Calculations on Y6As3PSe2 (C2/m, #12) with r²SCAN yield an EFG Vzz (P) of -0.42 ×10²¹ V/m², a quadrupole asymmetry parameter for phosphorus of 0.75, an EFG Vzz (Se) of -1.12 ×10²¹ V/m² and a quadrupole asymmetry parameter for selenium of 0.27.

With r2SCAN+rVV10, we obtain for C12H12GdNaO12 (C2221, #20) an EFG Vzz (Na) of -0.70 ×10²¹ V/m², a quadrupole asymmetry parameter for sodium of 0.28, a magnitude of e²qQ/h at the Na site of 1.75 MHz, a position of the highest-frequency peak in the sodium NQR spectrum of 0.888 MHz, an EFG Vzz (Gd) of -7.33 ×10²¹ V/m² and a quadrupole asymmetry parameter for gadolinium of 0.85.

Calculations on ZnAg2Mg2Sc5 (P4/mbm, #127) with r²SCAN yield an EFG Vzz (Zn) of 0.52 ×10²¹ V/m², a quadrupole asymmetry parameter for zinc of 0.00, a magnitude of e²qQ/h at the Zn site of 1.53 MHz and a position of the highest-frequency peak in the zinc NQR spectrum of 0.460 MHz.

With r2SCAN+rVV10, we obtain for KNbOCl4 (C2) an EFG Vzz (K) of -0.38 ×10²¹ V/m², a quadrupole asymmetry parameter for potassium of 0.45, a magnitude of e²qQ/h at the K site of 0.552 MHz, a position of the highest-frequency peak in the potassium NQR spectrum of 0.285 MHz, an EFG Vzz (Nb) of -11.6 ×10²¹ V/m² and a quadrupole asymmetry parameter for niobium of 0.14.

Calculations on Au2PdMg3Sc3 (P-62m, #189) with r²SCAN yield an EFG Vzz (Sc) of 1.39 ×10²¹ V/m², a quadrupole asymmetry parameter for scandium of 0.65, a magnitude of e²qQ/h at the Sc site of 7.42 MHz, a position of the highest-frequency peak in the scandium NQR spectrum of 1.52 MHz and an EFG Vzz (Mg) of -0.37 ×10²¹ V/m².

Calculations on C11H8IN3O2 (P-1) with r2SCAN+rVV10 yield an EFG Vzz (I) of 115 ×10²¹ V/m², a quadrupole asymmetry parameter for iodine of 0.04, a magnitude of e²qQ/h at the I site of 1915 MHz and a position of the highest-frequency peak in the iodine NQR spectrum of 574 MHz.

Calculations on Cu9Ni3Sr (C2/m, #12) with r²SCAN yield an EFG Vzz (Sr) of 1.97 ×10²¹ V/m², a quadrupole asymmetry parameter for strontium of 0.71, a magnitude of e²qQ/h at the Sr site of 14.5 MHz and a position of the highest-frequency peak in the strontium NQR spectrum of 2.32 MHz.

Calculations on FeLiK2H6 (P-3m1, #164) with r²SCAN yield an EFG Vzz (K) of 2.26 ×10²¹ V/m², a quadrupole asymmetry parameter for potassium of 0.18, a magnitude of e²qQ/h at the K site of 3.30 MHz, a position of the highest-frequency peak in the potassium NQR spectrum of 1.66 MHz, an EFG Vzz (Li) of -0.32 ×10²¹ V/m² and a quadrupole asymmetry parameter for lithium of 0.05.

Calculations on BaAgZn3 (Fmm2) with r²SCAN yield an EFG Vzz (Ba) of -1.02 ×10²¹ V/m², a quadrupole asymmetry parameter for barium of 0.71, a magnitude of e²qQ/h at the Ba site of 5.82 MHz, a position of the highest-frequency peak in the barium NQR spectrum of 3.15 MHz, an EFG Vzz (Ag) of 4.71 ×10²¹ V/m² and a quadrupole asymmetry parameter for silver of 0.59.

Calculations on ZnCuRhMn (I-4m2, #119) with r²SCAN yield an EFG Vzz (Mn) of -1.59 ×10²¹ V/m², a quadrupole asymmetry parameter for manganese of 0.00, a magnitude of e²qQ/h at the Mn site of 12.7 MHz, a position of the highest-frequency peak in the manganese NQR spectrum of 3.80 MHz, an EFG Vzz (Rh) of 3.18 ×10²¹ V/m² and a quadrupole asymmetry parameter for rhodium of 0.00.

With r²SCAN, we obtain for MgTi2O10P2 (P21/c, #14) an EFG Vzz (Mg) of -0.92 ×10²¹ V/m², a quadrupole asymmetry parameter for magnesium of 0.28, a magnitude of e²qQ/h at the Mg site of 4.43 MHz, a position of the highest-frequency peak in the magnesium NQR spectrum of 1.31 MHz, an EFG Vzz (Ti) of -5.16 ×10²¹ V/m² and a quadrupole asymmetry parameter for titanium of 0.52.

With r2SCAN+rVV10, we obtain for CaN2H14B2 (Pbcn, #60) an EFG Vzz (Ca) of -3.98 ×10²¹ V/m², a quadrupole asymmetry parameter for calcium of 0.32, a magnitude of e²qQ/h at the Ca site of 3.93 MHz, a position of the highest-frequency peak in the calcium NQR spectrum of 0.833 MHz, an EFG Vzz (B) of -0.131 ×10²¹ V/m² and a quadrupole asymmetry parameter for boron of 0.88.

Calculations on AlFeW (I4mm, #107) with r²SCAN yield an EFG Vzz (W) of 11.5 ×10²¹ V/m², a quadrupole asymmetry parameter for tungsten of 0.07, an EFG Vzz (Fe) of -0.35 ×10²¹ V/m², a quadrupole asymmetry parameter for iron of 0.31, an EFG Vzz (Al) of -0.74 ×10²¹ V/m² and a quadrupole asymmetry parameter for aluminum of 0.01.

Calculations on Zn3Te2O6Cl2 (C2/m, #12) with r2SCAN+rVV10 yield an EFG Vzz (Te) of -45.6 ×10²¹ V/m², a quadrupole asymmetry parameter for tellurium of 0.19, an EFG Vzz (Cl) of 5.25 ×10²¹ V/m², a quadrupole asymmetry parameter for chlorine of 0.03, a magnitude of e²qQ/h at the Cl site of 10.4 MHz and a position of the highest-frequency peak in the chlorine NQR spectrum of 5.18 MHz.

Calculations on Cu13P2 (P-1) with r²SCAN yield an EFG Vzz (P) of 2.30 ×10²¹ V/m² and a quadrupole asymmetry parameter for phosphorus of 0.53.

With r2SCAN+rVV10, we obtain for SnCs2As2S6 (P-3m1, #164) an EFG Vzz (As) of -20.9 ×10²¹ V/m², a quadrupole asymmetry parameter for arsenic of 0.00, a magnitude of e²qQ/h at the As site of 157 MHz, a position of the highest-frequency peak in the arsenic NQR spectrum of 78.4 MHz, an EFG Vzz (S) of -15.8 ×10²¹ V/m² and a quadrupole asymmetry parameter for sulfur of 0.96.

Calculations on TlNa5S4 (P21/m, #11) with r²SCAN yield an EFG Vzz (Tl) of -3.52 ×10²¹ V/m² and a quadrupole asymmetry parameter for thallium of 0.74.

With r²SCAN, we obtain for PdBaSi (P21/c, #14) an EFG Vzz (Ba) of 5.25 ×10²¹ V/m², a quadrupole asymmetry parameter for barium of 0.65, a magnitude of e²qQ/h at the Ba site of 29.9 MHz, a position of the highest-frequency peak in the barium NQR spectrum of 16.0 MHz, an EFG Vzz (Pd) of 11.8 ×10²¹ V/m² and a quadrupole asymmetry parameter for palladium of 0.48.

With r2SCAN+rVV10, we obtain for AuK2Rb3Sb2 (R-3m, #166) an EFG Vzz (K) of 1.41 ×10²¹ V/m², a quadrupole asymmetry parameter for potassium of 0.00, a magnitude of e²qQ/h at the K site of 2.06 MHz, a position of the highest-frequency peak in the potassium NQR spectrum of 1.03 MHz, an EFG Vzz (Sb) of 13.0 ×10²¹ V/m² and a quadrupole asymmetry parameter for antimony of 0.00.

With r2SCAN+rVV10, we obtain for PdNa2Cl5 (Cmcm, #63) an EFG Vzz (Na) of 0.80 ×10²¹ V/m², a quadrupole asymmetry parameter for sodium of 0.26, a magnitude of e²qQ/h at the Na site of 2.01 MHz and a position of the highest-frequency peak in the sodium NQR spectrum of 1.02 MHz.

Calculations on Zr3Si (Pnma, #62) with r²SCAN yield an EFG Vzz (Si) of 1.25 ×10²¹ V/m² and a quadrupole asymmetry parameter for silicon of 0.19.

Calculations on W2Nb5 (I4/mmm, #139) with r²SCAN yield an EFG Vzz (W) of -5.56 ×10²¹ V/m² and a quadrupole asymmetry parameter for tungsten of 0.00.

Calculations on PbAl12O19 (P63/mmc) with r²SCAN yield an EFG Vzz (Pb) of 0.88 ×10²¹ V/m² and a quadrupole asymmetry parameter for lead of 0.00.

Calculations on VBaN3 (P21/m, #11) with r²SCAN yield an EFG Vzz (Ba) of 2.16 ×10²¹ V/m², a quadrupole asymmetry parameter for barium of 0.42, a magnitude of e²qQ/h at the Ba site of 12.3 MHz, a position of the highest-frequency peak in the barium NQR spectrum of 6.33 MHz, an EFG Vzz (V) of -0.90 ×10²¹ V/m² and a quadrupole asymmetry parameter for vanadium of 0.54.